DFT results

compound, symmetry, case, method, average Ti 2p3/2 binding energy (core-hole method) [eV], ΔE_B of Ti 2p3/2 (max − min over sites) [eV]
TiRuH3, Cmcm, element: Ti, "r2SCAN, with a core hole", 454.80, 0.00